Bi₄Te₃Se₃ in Cm, #8, T/K = 300; r2SCAN+rVV10; κ_ph 1.6 W/(m·K); phonon thermal conductivity of the isotopically pure crystal 1.6 W/(m·K); κ_lat (grain size 100 nm) 1.0 W/(m·K); lattice heat diffusivity 1.2 mm²/s; isochoric volumetric heat capacity 1.27 MJ/(m³ K); anharmonic phonon linewidth as a percentage of phonon frequency (weighted by heat capacity) 3.6
Na₂ZnPt₂O₆ in C2/m, #12, T/K = 600; DFT (r2SCAN); lattice thermal conductivity along the a axis 5.4 W/(m·K); lattice thermal conductivity κ_l in the b direction 4.8 W/(m·K); c-axis phonon thermal conductivity k_ph 1.6 W/(m·K)